| formula | symmetry | method | result |
|---|---|---|---|
| Mg2ZrSn | P4/mmm | DFT-r2SCAN | conventional cell volume 84.92 Å³; number of formula units Z 1 |
| RuPtAl4 | R-3m | DFT-r2SCAN | unit cell volume (hexagonal axes, Z = 3) 303.4 Å³; volume per atom 16.86 Å³ |
| Mg2CrB6 | No. 191 | DFT-PBEsol | conventional cell volume (Z = 1) 79.03 Å³ |
| Ba2Mn3CuSb3Te | No. 129 | DFT-r2SCAN | unit cell volume 552.6 Å³; number of formula units Z 2 |